{"compound": "rhombohedral AgF2Na", "space_group": "R-3m, No. 166", "method": "GGA-PBEsol", "cell volume V (hexagonal axes, Z = 3) [Å³]": 180.7}
{"compound": "hexagonal MoN2Zn", "space_group": "P63/mmc, No. 194", "method": "SOGGA11", "cell volume V (Z = 2) [Å³]": 77.73}
{"compound": "orthorhombic BiInS3", "space_group": "Cmc21, No. 36", "method": "r2SCAN+D3(BJ)", "cell volume V [Å³]": 533.6, "number of formula units Z": 4}
{"compound": "Sr4Pd8BiSb3", "space_group": "Fmm2", "method": "r²SCAN", "cell volume V [Å³]": 1533, "number of atoms in the cell": 64}
{"compound": "tetragonal C2MnTi2", "space_group": "P4/mbm, No. 127", "method": "GGA-PBE", "cell volume V (10 atoms) [Å³]": 95.30, "volume per atom [Å³]": 9.530}
{"compound": "LiVPd2", "space_group": "P4/mmm", "method": "PET-OMAD-S (machine-learned potential)", "cell volume V [Å³]": 53.64, "number of formula units Z": 1}
{"compound": "cubic CaF3Mo", "space_group": "Pm-3m, No. 221", "method": "r²SCAN", "cell volume V (Z = 1) [Å³]": 84.40, "volume per atom [Å³]": 16.88}
{"compound": "trigonal C2Si2TiW3", "space_group": "P3m1, No. 156", "method": "GGA-PBEsol", "cell volume V (Z = 1) [Å³]": 101.0}
{"compound": "monoclinic C2H9N4O4As", "space_group": "Cc, No. 9", "method": "SevenNet-0+D3(BJ) (machine-learned potential)", "cell volume V [Å³]": 754.6, "number of formula units Z": 4, "volume per atom [Å³]": 9.433}
{"compound": "hexagonal GePtZn2", "space_group": "P63/mmc, No. 194", "method": "r²SCAN", "cell volume V [Å³]": 127.0, "number of atoms in the cell": 8, "volume per atom [Å³]": 15.87}
{"compound": "orthorhombic BC2P", "space_group": "P2221, No. 17", "method": "GGA-PBE", "cell volume V (Z = 2) [Å³]": 66.76}
{"compound": "orthorhombic AgInMg2Se4", "space_group": "Pmn21, No. 31", "method": "r2SCAN+rVV10", "cell volume V (16 atoms) [Å³]": 429.4, "volume per atom [Å³]": 26.84}
{"compound": "cubic LiRuSiV", "space_group": "F-43m, No. 216", "method": "LDA", "cell volume V (Z = 4) [Å³]": 191.3, "volume per atom [Å³]": 11.95}
{"compound": "orthorhombic tridymite (O2Si)", "space_group": "C2221, No. 20", "method": "BKS (force field)", "cell volume V (Z = 8) [Å³]": 355.5, "volume per atom [Å³]": 14.81}
{"compound": "tetragonal Al6Cu2Pt3Ru", "space_group": "I4mm, No. 107", "method": "r²SCAN", "cell volume V (Z = 2) [Å³]": 328.4}
{"compound": "trigonal AlGa2P3", "space_group": "P3m1, No. 156", "method": "MACE-MPA-0 (machine-learned potential)", "cell volume V (12 atoms) [Å³]": 250.0}
{"compound": "monoclinic KNa2O3PS", "space_group": "Cm, No. 8", "method": "GGA-PBEsol", "cell volume V [Å³]": 263.0, "number of formula units Z": 2, "volume per atom [Å³]": 16.43}
{"compound": "orthorhombic C2HfMo3N4Zr2", "space_group": "Amm2, No. 38", "method": "GGA-PBEsol", "cell volume V (Z = 2) [Å³]": 264.1}
{"compound": "orthorhombic Au2InZr", "space_group": "Pmmm, No. 47", "method": "HSE", "cell volume V (Z = 1) [Å³]": 79.09}
{"compound": "tetragonal GeMo2Ru2Si3", "space_group": "P4mm, No. 99", "method": "r²SCAN", "cell volume V (8 atoms) [Å³]": 107.3, "volume per atom [Å³]": 13.41}
{"compound": "tetragonal BiO6Sr2Ta", "space_group": "P4/mmm, No. 123", "method": "GGA-PBEsol", "cell volume V (10 atoms) [Å³]": 152.1}
{"compound": "orthorhombic Ni4Si3Ti", "space_group": "Cmm2, No. 35", "method": "OFR2", "cell volume V [Å³]": 186.4, "number of formula units Z": 2}
{"compound": "hexagonal Br3La", "space_group": "P63/m, No. 176", "method": "HSE", "cell volume V (Z = 2) [Å³]": 254.4, "volume per atom [Å³]": 31.80}
{"compound": "Rb4AsF", "space_group": "R-3m", "method": "SevenNet-0 (machine-learned potential)", "cell volume V (hexagonal axes, 18 atoms) [Å³]": 618.3}